[PBEsol] calcium dioxide (CaO2) [C2/c]: mean linear thermal expansion coefficient at 300 K = 12.59 10⁻⁶/K, mean Grüneisen parameter at 300 K = 1.384, heat capacity at constant pressure at 300 K = 61.14 J/(mol K), entropy at 298.15 K = 60.78 J/(mol K)
[r2SCAN] Ni57Ta43 metallic glass (remark: a learned potential made the glass): states at Fermi level = 0.80 per eV per atom, bare Sommerfeld coefficient = 2.3 ×10⁻⁴ k_B/K per atom
[PBEsol+DMFT] TiRu2MoN4 [P-3m1]: electronic heat capacity coefficient γ = 20.712 mJ/(mol K²)
[r2SCAN+rVV10] Ge2SiSe4 [P21/c]: vibrational entropy (50 K) = 43.4 J/(mol K), vibrational entropy (100 K) = 108.5 J/(mol K), vibrational entropy (200 K) = 202.3 J/(mol K), vibrational entropy (298 K) = 265.3 J/(mol K), vibrational entropy (600 K) = 382.2 J/(mol K), vibrational entropy (1000 K) = 470.4 J/(mol K)
[PBEsol+DMFT] BaFe2PAs [I4mm], -0.75% uniaxial strain along [100]: electronic heat capacity coefficient γ = 9.660 mJ/(mol K²)
[r2SCAN+rVV10] BaHf4S8 [R-3m]: energy above hull = 12 meV/atom, cohesive energy = 6.05 eV/atom, states at Fermi level = 0.32 per eV per atom, unenhanced Sommerfeld coefficient = 9.8 mJ/(mol K²), density = 5.44 g/cm³, formation energy with spin-orbit coupling = -1.924 eV/atom
[r2SCAN] MgAu4Ge [C2/c]: energy above hull = 100 meV/atom, cohesive energy = 3.39 eV/atom, states at Fermi level = 0.28 per eV per atom, unenhanced Sommerfeld coefficient = 4.02 mJ/(mol K²), density = 13.83 g/cm³, formation energy with spin-orbit coupling = -0.178 eV/atom
[r2SCAN] Y3ZnIn2 [P4/mmm]: energy above hull = 25 meV/atom, cohesive energy = 3.66 eV/atom, states at Fermi level = 0.53 per eV per atom, unenhanced Sommerfeld coefficient = 7.50 mJ/(mol K²), density = 6.18 g/cm³